DFT results

Within PBEsol, Na2CdTiO4 (I-4) is found to have a unit cell volume (Z = 2) of 238.9 Å³.
Within r2SCAN, Ir3Si (I4/mcm) is found to have a unit cell volume (16 atoms) of 219.4 Å³.
Within r²SCAN+rVV10, Cu3Mn3Te8 (R-3m) is found to have a unit cell volume (hexagonal axes) of 1040 Å³ and a number of atoms in the cell of 42.
La5Sn2Sb2 (Cmce) was studied in r²SCAN+rVV10, where its unit cell volume (36 atoms) equals 1187 Å³.
Within r²SCAN+rVV10, C2O2F6 (C2) is found to have a unit cell volume (Z = 2) of 240.0 Å³.
Within LDA, AlB2As3 (Fmm2) is found to have a unit cell volume of 489.8 Å³ and a number of formula units Z of 4.
TiNb5Co3Ni3 (Imm2) was studied in r2SCAN, where its unit cell volume (24 atoms) equals 332.8 Å³.
Li3Au (Fm-3m) was studied in PET-MAD-S 1.6 (machine-learned potential), where its unit cell volume (16 atoms) equals 245.1 Å³ and its volume per atom equals 15.32 Å³.
Within r2SCAN, Ca2Bi2O5 (P-1) is found to have a unit cell volume of 896.4 Å³ and a number of formula units Z of 6.
SbVO4 (Cmc21) was studied in PET-OMAD-S (machine-learned potential), where its unit cell volume equals 302.5 Å³, its number of formula units Z equals 4 and its volume per atom equals 12.60 Å³.
CO2 (carbon dioxide) (P42/mnm) was studied in SevenNet-l3i5+D3(BJ) (machine-learned potential), where its unit cell volume (6 atoms) equals 86.04 Å³ and its volume per atom equals 14.34 Å³.
Within r2SCAN, CdAs4 (P21/c) is found to have a unit cell volume (10 atoms) of 245.6 Å³.
PdPtSb (F-43m) was studied in rSCAN, where its unit cell volume equals 238.2 Å³, its number of atoms in the cell equals 12 and its volume per atom equals 19.85 Å³.
Ga2STe2 (C2/m) was studied in rev-vdW-DF2, where its unit cell volume (Z = 4) equals 608.5 Å³ and its volume per atom equals 30.43 Å³.
Hf3TiGe2 (P42/mmc) was studied in r2SCAN, where its unit cell volume equals 222.4 Å³ and its number of formula units Z equals 2.
InAlWS6 (P-31c) was studied in mBEEF, where its unit cell volume equals 364.0 Å³, its number of atoms in the cell equals 18 and its volume per atom equals 20.22 Å³.
Within r2SCAN, YAl7N8 (P3m1) is found to have a unit cell volume (Z = 1) of 180.2 Å³.
ZnO (zinc oxide) (P4/nmm) was studied in rev-vdW-DF2, where its unit cell volume equals 55.13 Å³ and its number of formula units Z equals 2.
Within r²SCAN+rVV10, Na2AgPuBr8 (P2/m) is found to have a unit cell volume of 364.8 Å³ and a number of formula units Z of 1.
Within PET-OMat-S (machine-learned potential), AlIn2BN4 (Cm) is found to have a unit cell volume (16 atoms) of 188.5 Å³.
Ag3Ge (Pm-3m) was studied in PET-OMAD-S (machine-learned potential), where its unit cell volume equals 67.39 Å³ and its number of formula units Z equals 1.
Sc2OsNi (P4/mmm) was studied in PET-OMat-S (machine-learned potential), where its unit cell volume (4 atoms) equals 65.46 Å³ and its volume per atom equals 16.37 Å³.
Ta2WMo (Fm-3m) was studied in rSCAN, where its unit cell volume equals 266.8 Å³ and its number of atoms in the cell equals 16.
BaGeSe3 (Cmc21) was studied in r²SCAN+rVV10, where its unit cell volume equals 576.4 Å³ and its number of atoms in the cell equals 20.
LiAgCl3 (R3c) was studied in PBE+D4, where its unit cell volume (hexagonal axes) equals 626.0 Å³ and its number of atoms in the cell equals 30.
InGa3AsPSb2 (Cm) was studied in r²SCAN+SOC, where its unit cell volume equals 422.6 Å³, its number of atoms in the cell equals 16 and its volume per atom equals 26.41 Å³.
FePtPdNi (I-4m2) was studied in PBEsol, where its unit cell volume equals 104.0 Å³, its number of atoms in the cell equals 8 and its volume per atom equals 13.00 Å³.
Within MACE-MPA-0 (machine-learned potential), monoclinic Cr3Se4 is found to have a unit cell volume of 282.8 Å³ and a number of formula units Z of 2.
Within r2SCAN, ScZr3Ru4 (R-3m) is found to have a unit cell volume (hexagonal axes) of 409.9 Å³ and a number of atoms in the cell of 24.
FeMoCl6 (P-62m) was studied in r²SCAN+U+rVV10, where its unit cell volume (16 atoms) equals 396.6 Å³.
CaOs2B2 (Fddd) was studied in r2SCAN, where its unit cell volume equals 588.0 Å³ and its number of formula units Z equals 8.
ZrNiSi (P-62m) was studied in PBE, where its unit cell volume equals 135.9 Å³, its number of atoms in the cell equals 9 and its volume per atom equals 15.10 Å³.